PbHfO3 (R3c) was studied in DFT-r2SCAN, where its formation energy equals -2.76 eV per atom.
Y2RhH2 (I4/mmm) was studied in DFT-r2SCAN, where its formation energy equals -0.78 eV per atom.
inverse perovskite Sr3PbO was studied in DFT-r2SCAN, where its formation energy equals -1.67 eV per atom.
Within DFT-r2SCAN, BaMgZnAs2 (I-4m2) is found to have a formation energy of -0.98 eV per atom.